When monoclinic BiAsSe3 (space group P21/m) is calculated with r2SCAN shifted to the HSE06 gap + spin-orbit coupling, the theoretical onset above band gap is 0.45 eV, the onset of direct absorption at 10 per μm is 1.05 eV, the direct absorption at 589 nm is 47 per μm and the efficiency of an ideal solar cell 0.5 μm thick by direct absorption is 5.7 %.
We ran r2SCAN+rVV10 shifted to the HSE06 gap on triclinic OsLi2CsBr8 (space group P-1) and found that its theoretical onset above band gap is 0.01 eV, its onset of direct absorption at 10 per μm is 1.48 eV, its direct absorption at 589 nm is 16 per μm and its efficiency of an ideal solar cell 0.5 μm thick by direct absorption is 33.0 %.
When double perovskite ReLa2LiO6 is calculated with r2SCAN shifted to the HSE06 gap, the theoretical onset above band gap is 0.08 eV, the onset of direct absorption at 10 per μm is 1.76 eV, the direct absorption at 589 nm is 0.64 per μm and the efficiency of an ideal solar cell 0.5 μm thick by direct absorption is 23.0 %.
When Mg2TeS (space group P3m1) is calculated with r2SCAN+rVV10 shifted to the HSE06 gap, the theoretical onset above band gap is 0.97 eV, the onset of direct absorption at 10 per μm is 4.68 eV, the direct absorption at 589 nm is 0.00 per μm and the efficiency of an ideal solar cell 0.5 μm thick by direct absorption is 4.3 %.
We ran r2SCAN shifted to the HSE06 gap on triclinic TcCsH2F8 (space group P-1) and found that its theoretical onset above band gap is 0.03 eV, its onset of direct absorption at 10 per μm is 5.68 eV, its direct absorption at 589 nm is 0.00 per μm and its efficiency of an ideal solar cell 0.5 μm thick by direct absorption is 3.4 %.
When rhombohedral Ba10N5ClF4 (space group R-3m) is calculated with r2SCAN shifted to the HSE06 gap, the theoretical onset above band gap is 0.24 eV, the onset of direct absorption at 10 per μm is 3.00 eV, the direct absorption at 589 nm is 0.71 per μm and the efficiency of an ideal solar cell 0.5 μm thick by direct absorption is 19.1 %.
When moschelite (HgI) is calculated with r2SCAN+rVV10 shifted to the HSE06 gap, the theoretical onset above band gap is 0.45 eV, the onset of direct absorption at 10 per μm is 2.70 eV, the direct absorption at 589 nm is 0.00 per μm and the efficiency of an ideal solar cell 0.5 μm thick by direct absorption is 8.1 %.
When orthorhombic Fe3OF5 (space group Pmn21) is calculated with r2SCAN+U shifted to the HSE06 gap, the theoretical onset above band gap is 1.46 eV, the onset of direct absorption at 10 per μm is 2.79 eV, the direct absorption at 589 nm is 0.73 per μm and the efficiency of an ideal solar cell 0.5 μm thick by direct absorption is 7.1 %.
We ran r2SCAN+rVV10 shifted to the HSE06 gap on monoclinic BiAs3Se6 (space group P21/m) and found that its theoretical onset above band gap is 0.22 eV, its onset of direct absorption at 10 per μm is 1.71 eV, its direct absorption at 589 nm is 27 per μm and its efficiency of an ideal solar cell 0.5 μm thick by direct absorption is 25.1 %.
We ran r2SCAN+rVV10 shifted to the HSE06 gap on Y3ScTe6 (space group R-3) and found that its theoretical onset above band gap is 0.05 eV, its onset of direct absorption at 10 per μm is 2.49 eV, its direct absorption at 589 nm is 0.00 per μm and its efficiency of an ideal solar cell 0.5 μm thick by direct absorption is 18.8 %.
When orthorhombic SnPtS (space group Pca21) is calculated with r2SCAN shifted to the HSE06 gap, the theoretical onset above band gap is 0.45 eV, the onset of direct absorption at 10 per μm is 1.65 eV, the direct absorption at 589 nm is 25 per μm and the efficiency of an ideal solar cell 0.5 μm thick by direct absorption is 21.2 %.
We ran r2SCAN+rVV10 shifted to the HSE06 gap on tetragonal SnCs2I5Cl (space group I4mm) and found that its theoretical onset above band gap is 0.41 eV, its onset of direct absorption at 10 per μm is 2.45 eV, its direct absorption at 589 nm is 6.2 per μm and its efficiency of an ideal solar cell 0.5 μm thick by direct absorption is 23.7 %.
We ran r2SCAN+rVV10 shifted to the HSE06 gap on Cd2TeSe (space group R3m) and found that its theoretical onset above band gap is 0.08 eV, its onset of direct absorption at 10 per μm is 2.99 eV, its direct absorption at 589 nm is 4.4 per μm and its efficiency of an ideal solar cell 0.5 μm thick by direct absorption is 28.6 %.
When rhombohedral GdPb4Sb3O13 (space group R3m) is calculated with r2SCAN shifted to the HSE06 gap, the theoretical onset above band gap is 0.51 eV, the onset of direct absorption at 10 per μm is 3.98 eV, the direct absorption at 589 nm is 0.00 per μm and the efficiency of an ideal solar cell 0.5 μm thick by direct absorption is 3.5 %.
When monoclinic Ti2TeSe6 (space group C2/m) is calculated with r2SCAN+rVV10 shifted to the HSE06 gap, the theoretical onset above band gap is 0.39 eV, the onset of direct absorption at 10 per μm is 1.12 eV, the direct absorption at 589 nm is 35 per μm and the efficiency of an ideal solar cell 0.5 μm thick by direct absorption is 8.5 %.
When triclinic InAuSe2 (space group P-1) is calculated with r2SCAN+rVV10 shifted to the HSE06 gap, the theoretical onset above band gap is 0.17 eV, the onset of direct absorption at 10 per μm is 2.49 eV, the direct absorption at 589 nm is 3.4 per μm and the efficiency of an ideal solar cell 0.5 μm thick by direct absorption is 24.1 %.
We ran r2SCAN+rVV10 shifted to the HSE06 gap on rhombohedral NpCsTe2 (space group R-3m) and found that its theoretical onset above band gap is 0.41 eV, its onset of direct absorption at 10 per μm is 2.05 eV and its efficiency of an ideal solar cell 0.5 μm thick by direct absorption is 20.4 %.
We ran r2SCAN+U shifted to the HSE06 gap on triclinic NiInB2O6 (space group P-1) and found that its theoretical onset above band gap is 0.08 eV, its onset of direct absorption at 10 per μm is 2.39 eV, its direct absorption at 589 nm is 0.44 per μm and its efficiency of an ideal solar cell 0.5 μm thick by direct absorption is 18.8 %.
We ran r2SCAN shifted to the HSE06 gap + spin-orbit coupling on tetragonal Bi2AcO4At (space group P4/mmm) and found that its theoretical onset above band gap is 0.04 eV, its onset of direct absorption at 10 per μm is 1.61 eV, its direct absorption at 589 nm is 8.7 per μm and its efficiency of an ideal solar cell 0.5 μm thick by direct absorption is 14.8 %.
When trigonal Cu6Br5Cl (space group P3m1) is calculated with r2SCAN+rVV10 shifted to the HSE06 gap, the theoretical onset above band gap is 0.05 eV, the onset of direct absorption at 10 per μm is 4.65 eV, the direct absorption at 589 nm is 0.00 per μm and the efficiency of an ideal solar cell 0.5 μm thick by direct absorption is 8.6 %.
We ran r2SCAN+rVV10 shifted to the HSE06 gap on tetragonal CdTl2Se4 (space group I-4) and found that its theoretical onset above band gap is 0.04 eV, its onset of direct absorption at 10 per μm is 2.05 eV, its direct absorption at 589 nm is 11 per μm and its efficiency of an ideal solar cell 0.5 μm thick by direct absorption is 28.5 %.
When Na3AlAs2 (space group Ibam) is calculated with r2SCAN shifted to the HSE06 gap, the theoretical onset above band gap is 0.28 eV, the onset of direct absorption at 10 per μm is 2.49 eV, the direct absorption at 589 nm is 2.6 per μm and the efficiency of an ideal solar cell 0.5 μm thick by direct absorption is 21.8 %.
When tetragonal Sn5TeSe4 (space group I4) is calculated with r2SCAN shifted to the HSE06 gap + spin-orbit coupling, the theoretical onset above band gap is 0.04 eV, the onset of direct absorption at 10 per μm is 0.78 eV, the direct absorption at 589 nm is 82 per μm and the efficiency of an ideal solar cell 0.5 μm thick by direct absorption is 7.8 %.
When monoclinic RuCuBr6 (space group C2/m) is calculated with r2SCAN+rVV10 shifted to the HSE06 gap, the theoretical onset above band gap is 0.03 eV, the onset of direct absorption at 10 per μm is 1.56 eV, the direct absorption at 589 nm is 28 per μm and the efficiency of an ideal solar cell 0.5 μm thick by direct absorption is 31.7 %.
We ran r2SCAN+rVV10 shifted to the HSE06 gap on monoclinic Ga2Te2Se (space group Cc) and found that its theoretical onset above band gap is 0.13 eV, its onset of direct absorption at 10 per μm is 2.34 eV, its direct absorption at 589 nm is 5.1 per μm and its efficiency of an ideal solar cell 0.5 μm thick by direct absorption is 27.8 %.
We ran r2SCAN+U+rVV10 shifted to the HSE06 gap on VHBr4 (space group C2/c) and found that its theoretical onset above band gap is 0.02 eV, its onset of direct absorption at 10 per μm is 2.51 eV, its direct absorption at 589 nm is 0.00 per μm and its efficiency of an ideal solar cell 0.5 μm thick by direct absorption is 13.2 %.
When trigonal Tl2Rb3Br9 (space group P-3m1) is calculated with r2SCAN+rVV10 shifted to the HSE06 gap, the theoretical onset above band gap is 0.31 eV, the onset of direct absorption at 10 per μm is 2.68 eV, the direct absorption at 589 nm is 9.0 per μm and the efficiency of an ideal solar cell 0.5 μm thick by direct absorption is 22.1 %.
We ran r2SCAN+rVV10 shifted to the HSE06 gap on monoclinic Sr2K4SiP4 (space group Cc) and found that its theoretical onset above band gap is 0.22 eV, its onset of direct absorption at 10 per μm is 2.89 eV, its direct absorption at 589 nm is 5.9 per μm and its efficiency of an ideal solar cell 0.5 μm thick by direct absorption is 25.5 %.
When trigonal IrSe2F (space group P3m1) is calculated with r2SCAN+rVV10 shifted to the HSE06 gap, the theoretical onset above band gap is 0.52 eV, the onset of direct absorption at 10 per μm is 2.54 eV, the direct absorption at 589 nm is 0.00 per μm and the efficiency of an ideal solar cell 0.5 μm thick by direct absorption is 10.0 %.
We ran r2SCAN+rVV10 shifted to the HSE06 gap on tetragonal HfBa2Se2S2 (space group I4/mmm) and found that its theoretical onset above band gap is 0.93 eV, its onset of direct absorption at 10 per μm is 2.65 eV, its direct absorption at 589 nm is 0.45 per μm and its efficiency of an ideal solar cell 0.5 μm thick by direct absorption is 14.9 %.
We ran r2SCAN+rVV10 shifted to the HSE06 gap on monoclinic ZrAu2Te3 (space group C2/m) and found that its theoretical onset above band gap is 0.04 eV, its onset of direct absorption at 10 per μm is 1.41 eV, its direct absorption at 589 nm is 34 per μm and its efficiency of an ideal solar cell 0.5 μm thick by direct absorption is 22.7 %.
We ran r2SCAN+U shifted to the HSE06 gap on triclinic Fe6O7F5 (space group P1) and found that its theoretical onset above band gap is 0.23 eV, its onset of direct absorption at 10 per μm is 2.19 eV, its direct absorption at 589 nm is 5.5 per μm and its efficiency of an ideal solar cell 0.5 μm thick by direct absorption is 20.8 %.